trigonal KNaTeO3·3H2O [P31c]; r2SCAN; unit cell volume 326.1 Å³; number of atoms in the cell 30
tetragonal intermetallic SrAuZnGa2 [I-4m2]; PET-OMAD-S (machine-learned potential); unit cell volume 203.1 Å³; number of atoms in the cell 10
tetragonal BiOBr; SevenNet-l3i5+D3(BJ) (machine-learned potential); unit cell volume (6 atoms) 123.9 Å³; volume per atom 20.65 Å³
SnFBr [P21/m]; rVV10; unit cell volume 156.2 Å³; number of formula units Z 2